Computed values

r2SCAN run on tetragonal SrTc2O6 (strontium technetium oxide) [P42/mnm, #136] finished: strain at the best match to Ni(001) that keeps its symmetry = 1.2 %, smallest cell that fits Ni(001) within 2% = 24 Å², strain at the best simple match to Ni(001) that keeps its symmetry = 1.2 %, strain at the best simple match to Ni(001) = 1.2 %